DFT results

Rb4K3AgF8 (space group R-3m) by r2SCAN + spin-orbit coupling -> r2SCAN gap with the coupling 3.78 eV
ScIrZn4 (space group F-43m, no. 216) by r2SCAN + spin-orbit coupling -> r2SCAN gap with the coupling 0.71 eV
AgBiMo2O8 (space group I-4, no. 82) by r2SCAN + spin-orbit coupling -> r2SCAN gap with the coupling 1.93 eV
PtHBr (space group Ama2, no. 40) by r2SCAN + spin-orbit coupling -> r2SCAN gap with the coupling 1.50 eV
C14H21NO3 (space group P21) by r2SCAN + spin-orbit coupling -> r2SCAN gap with the coupling 3.80 eV
FrRb2Au3P2 (space group R-3m, no. 166) by r2SCAN + spin-orbit coupling -> r2SCAN gap with the coupling 1.38 eV
KBaTaS4 (space group P2_1/m, no. 11) by r2SCAN + spin-orbit coupling -> r2SCAN gap with the coupling 2.87 eV
calcium pentahydridoaluminate (space group P2_1/c, no. 14) by r2SCAN + spin-orbit coupling -> r2SCAN gap with the coupling 2.99 eV
PbPtTeO6 (space group P-31c) by r2SCAN + spin-orbit coupling -> r2SCAN gap with the coupling 1.99 eV
C14H12O8Zn2 (space group I4_1/a, no. 88) by r2SCAN + spin-orbit coupling -> r2SCAN gap with the coupling 4.79 eV
BaAgScTe3 (space group Cmcm, no. 63) by r2SCAN + spin-orbit coupling -> r2SCAN gap with the coupling 0.44 eV
diselenium pentoxide (space group P2_1/c, no. 14) by r2SCAN + spin-orbit coupling -> r2SCAN gap with the coupling 3.65 eV